Tl2Rh2NpS6 (space group C2/m) / r2SCAN / cohesive energy per atom 4.31 eV atom⁻¹ / mass per unit volume 6.79 g/cm3 / DFT+SOC formation energy -0.900 eV atom⁻¹